Simulation summary

Within r2SCAN meta-GGA, N4TiZr2 [Pnma] is found to have a calculated Eg^dir of 0.78 eV. Im-3m Fe(111) on Fm-3m CaF2(111) was studied in r²SCAN+rVV10 with HSE06 band edges (remark: this method failed a lab check: a barrier's change between two metals on one substrate), where its n-SBH equals 2.96 eV and its p-SBH equals 6.53 eV. O14P4Rh2Sr [P-1] was studied in r2SCAN meta-GGA, where its m*_DOS (electrons) equals 2.4 mₑ, its CB effective density of states at 300 K equals 9.5e+19 cm^-3, its spacing of the two lowest CBs equals 0.36 eV, its effective mass of a hole (m*h) equals 3.1 mₑ, its hole DOS effective mass equals 5.2 mₑ and its hole effective density of states (Nv) at 300 K equals 3e+20 cm^-3. Within r2SCAN meta-GGA, Ir2NiPt2Rh4 [C2/m] is found to have a density of states at the Fermi level with spin-orbit coupling of 1.16 per eV per atom and an atomisation energy per atom including spin-orbit effects of 5.42 eV atom⁻¹. The point defect V(Ag) in AgS3Ta [Cmcm] was studied in r²SCAN with HSE06 band edges, where its (0/−) charge transition level above the VBM equals 0.02 eV and its (0/−) charge transition level below the CBM equals 0.36 eV. Cl6Co2Zn [C2/c] was studied in r²SCAN+U+rVV10, where its me* at 10° from a equals 20 mₑ. antiperovskite CTlY3 was studied in rev-vdW-DF2, where its lowest optical-branch frequency at the BZ center (negative for an imaginary mode) equals 78.75 cm-1. Within HSE06 hybrid DFT, amorphous Si-Y-Al-O-N (cation ratio Si:Y:Al = 54:34:12, N/(N+O) = 0.27) (remark: a learned potential made the glass) is found to have a calculated E_gap (incl. tail states) of 4.560 eV.